DFT results

Calculations on Zn16PdCa2 in #160 with r²SCAN yield an unscreened Drude plasma energy of 4.47 eV, a smallest principal Drude plasma energy ħω_p of 4.19 eV, an energy of the lowest plasmon mode of 11.74 eV, a localised surface plasmon Q factor (−ε_1/ε_2) for 633 nm light of 0.67, a solar energy absorption of an opaque layer of 26 % and a visible light transmittance of a 10 nm film of 20 %.

Calculations on Ir5CoV2 in #55 with r²SCAN yield a V 3d projected DOS at the Fermi level (states/eV per V atom) of 0.44, a Co 3d projected DOS at the Fermi level (states/eV per Co atom) of 0.57 and an Ir 5d projected DOS at the Fermi level (states/eV per Ir atom) of 0.32.

Calculations on a film of tetragonal ZrO2(001) on perovskite CaSnO3(010) with r2SCAN+rVV10 yield a work per unit area to separate the interface into two free surfaces of 1.80 J m⁻², a shortest distance across the interface of 2.01 Å and an interface dipole potential step ΔV of 1.01 eV.

With r2SCAN+U, we obtain for TiFeAsO6 in #163 a magnetization M of 0.00 μB per atom.

With r²SCAN, we obtain for AgCu7 in #65 an elastic modulus c11 of 233 GPa, an elastic modulus c12 of 86.5 GPa, an elastic modulus c13 of 139 GPa, an elastic modulus c22 of 232 GPa, an elastic modulus c23 of 139 GPa and an elastic modulus c33 of 181 GPa.

Calculations on Rb3Ag2FeF9 in P-3m1 with HSE yield a magnitude of the largest Fe magnetic moment within atomic spheres of 4.09 μ_B, a magnitude of the largest Ag magnetic moment within atomic spheres of 0.28 μ_B and a magnitude of the largest F magnetic moment within atomic spheres of 0.11 μ_B.

Calculations on baddeleyite-type NbNO in P21/c (+0.5% biaxial strain in the (010) plane) with GGA-PBEsol yield a lowest zone-centre optic mode frequency (negative when imaginary) of 155.6 cm-1, a direction-averaged optical dielectric constant of 10.63 and a static refractive index n(0) averaged over directions of 3.261.

With r2SCAN+rVV10, we obtain for In(101) on MgO(110) (rock salt structure) (remark: this method failed a lab check: a work of adhesion's change between two substrates) a reversible work per unit area to separate the interface into two free surfaces of 1.17 J m⁻², a min(W_sep, 2γ_metal) of 1.03 J m⁻² and a contact angle θ of 0 deg.

Calculations on C10H18Br2N4O2Sn in #2 with rVV10 (remark: doubtful: the cell isn't fully relaxed) yield an electron band mass of 1.98 m₀.

Calculations on In4Ag2Ba3 in #12 with r²SCAN yield a silver electric field gradient (V_zz) of 8.63 ×10²¹ V/m² and a η_Q(Ag) of 0.15.

With r²SCAN, we obtain for Y2FeRh2Ir2B4 in Fmmm a plasma frequency of 2.89 eV, a Fermi velocity v_F (rms) of 4.88 ×10⁵ m/s, a ρ_0λ product of 29.8 ×10⁻¹⁶ Ω m², a ħω_p,min of 2.80 eV, a Drude plasma energy (maximum over directions) of 2.99 eV and a ρ × λ (best axis) of 29.3 ×10⁻¹⁶ Ω m².

Calculations on the (210) surface of MgIn2S4 in Fd-3m with r2SCAN+rVV10 yield a surface formation energy of 0.72 J m⁻².

With r²SCAN, we obtain for Al2PtPd in #225 an imaginary part of the interband dielectric function at 0.5 eV of 37, an imaginary part of the interband dielectric function at 0.75 eV of 11, an imaginary part of the interband dielectric function at 1 eV of 4.4, an imaginary part of the interband dielectric function at 1.25 eV of 1.9, an imaginary part of the interband dielectric function at 1.5 eV of 0.97 and an imaginary part of the interband dielectric function at 2 eV of 1.8.

With r2SCAN+rVV10, we obtain for Tl(IO3)3 in R-3 a calculated E_gap of 2.67 eV.

Calculations on NpBa2Cs3Se6 in #12 with r2SCAN+rVV10 yield a spacing between the uppermost valence band and the next one of like spin of 0.14 eV.

Calculations on Al8ZrC7 in #166 (300 K) with r²SCAN yield a phonon thermal conductivity along the a axis of 23 W/m-K, a lattice thermal conductivity κ_l in the b direction of 23 W/m-K and a κ_ph ∥ c of 9.6 W/m-K.

With phonons alone in r2SCAN, at 300 K, we obtain for HfMg6N2 in #164 an electron MFP at 300 K from r²SCAN of 15.3 nm.

Calculations on YBiTe in P4/nmm with PET-OMat-S (machine-learned potential) yield a heat of formation of -1.00 eV/atom.

Calculations on CB electrons in Sr3Te4O11 in #2 with r2SCAN+SOC yield a S at carrier concentration 1e+18 cm⁻³ and T = 600 K of -672 uV/K, a S at carrier concentration 1e+19 cm⁻³ and T = 600 K of -473 uV/K, a S at carrier concentration 1e+20 cm⁻³ and T = 600 K of -275 uV/K and a S at carrier concentration 1e+21 cm⁻³ and T = 600 K of -71 uV/K.

As measured, Si0.5Ge0.5 (alloy, amorphous) has an optical gap of 1.45 eV (film, hydrogenated a-Si,Ge:H, about 50 at.% Ge, glow discharge, Tauc plot). With B3LYP, we obtain for SiGe in #115 ((100) biaxial strain, ε = +1.5%) a calculated E_gap of 1.52 eV.

With r²SCAN, we obtain for RuYNaH6 in #216 an electron effective mass m_n* (density of states) of 1.4 m₀, a N_c at 300 K of 4.1e+19 cm^-3, a splitting between the lowest and second-lowest conduction bands of 1.33 eV, an effective mass of holes of 27 m₀, a m_h* (DOS) of 49 m₀ and a valence band effective density of states N_v at 300 K of 8.5e+21 cm^-3.

With AM05, we obtain for MoKBr6 in #166 (lattice fixed to that of RbMoBr6) a magnetization M of 0.12 μB per atom.

Calculations on Y2Rh9B6 in P6/mmm with r²SCAN yield a N(E_F) of 0.18 per eV per atom.

With r2SCAN+U, we obtain for VMnMgF6 in #102 an absolute value of the nuclear quadrupole coupling constant of manganese of 19.8 MHz, a highest Mn NQR frequency of 5.94 MHz, a vanadium electric field gradient (V_zz) of 1.26 ×10²¹ V/m², a η_Q(V) of 0.86, an absolute value of the nuclear quadrupole coupling constant of vanadium of 1.59 MHz and a highest V NQR frequency of 0.313 MHz.

With r²SCAN, we obtain for CrTa3 in #123 a Ta 5d projected DOS at the Fermi level (states/eV per Ta atom) of 0.82 and a Cr 3d projected DOS at the Fermi level (states/eV per Cr atom) of 1.09.

Calculations on a Ba_Rb center in LuRbO2 in #166 (under the most favorable growth conditions for the defect) with r2SCAN with HSE06 band edges (remark: further charges may be stable) yield a charge-state +1 formation energy (E_F at the VB maximum) of -2.46 eV.

Calculations on Ce(SeO3)2 in P21/c with r²SCAN yield an average net Bader charge per Ce atom of 2.51 e, an average net Bader charge per Se atom of 2.13 e and an average net Bader charge per O atom of -1.13 e.

Calculations on Au3CuRb4O8 in #8 (P = 2 GPa) with HSE yield a lattice parameter a of 8.838 Å, a unit-cell edge length b of 11.70 Å, a length of lattice vector c of 6.529 Å, a density of 5.878 g/cm^3, an average nearest-neighbor distance of 2.131 Å and a minimum first-shell coordination distance d_min of Rb of 2.747 Å.

Calculations on Ag4Cd2Si2SeS7 in Pm with MS-PBEl yield an electron band mass of 0.21 m₀.

Calculations on holes in Au2BaO4 in #88 with r2SCAN+SOC (remark: The holes are so heavy that they may hop rather than move in bands, which the calculation assumes) yield a S at carrier concentration 1e+18 cm⁻³ and T = 300 K of 713 uV/K, a S at carrier concentration 1e+19 cm⁻³ and T = 300 K of 516 uV/K, a S at carrier concentration 1e+20 cm⁻³ and T = 300 K of 328 uV/K and a S at carrier concentration 1e+21 cm⁻³ and T = 300 K of 177 uV/K.

Calculations on Nb2Mg3O8 in #12 with GGA-PBEsol yield a real refractive index (193 nm) of 2.303, an extinction coefficient κ (λ = 193 nm) of 0.983 and a static refractive index n(0) averaged over directions of 1.911.

With r²SCAN, we obtain for the (111) surface of IrSr2Si3 in #69 (outermost layer 2 Si, subsurface 2 Sr) a vertical relaxation of surface silicon (negative towards the centre of the slab) of -0.17 Å.